DFT results

* Co2AlSn (I4/mmm): DFT (r2SCAN) (remark: doubtful: it includes the strain energy of another functional's geometry) E<sub>f</sub> -0.1 eV/atom
* In2Ga2Se3Te (Cm), +1% biaxial strain in the (100) plane: rVV10 elastic strain energy 1.381 meV/atom, mean in-plane stress (negative in compression) 0.739 GPa
* BaSr<sub>3</sub>F<sub>8</sub> (Pm-3m), barium on the strontium site, in the growth environment that most promotes this defect: r2SCAN with HSE06 band edges formation energy for E<sub>F</sub> in the middle of the band gap 0.25 eV
* Sn<sub>3</sub>Si<sub>5</sub>GeC<sub>3</sub> (Cm), +1.5% biaxial strain parallel to (001): hybrid DFT (HSE06) volume 19 Å3/atom
* Fm-3m NdTe(100) deposited on Fm-3m NdSb(100): r2SCAN+rVV10 ideal work of separation 1.42 J/m^2, minimum distance across the interface d<sub>min</sub> 3.13 angstrom, work function difference (NdTe minus NdSb) -0.920 eV
* Ca<sub>3</sub>Er<sub>2</sub>UN<sub>6</sub> (C2/m): DFT (r2SCAN) average Bader volume of Ca 12.2 Å³, average Bader volume of Er 13.3 Å³, average Bader volume of U 15.1 Å³, average Bader volume of N 15.9 Å³
* TlMgNpBr<sub>6</sub> (P-31c): r2SCAN+U volume 36 Å3/atom
* Te4AsP3I4 (P3m1): PET-OMat-S+D3(BJ) (machine-learned potential) bulk modulus B<sub>0</sub> 27 GPa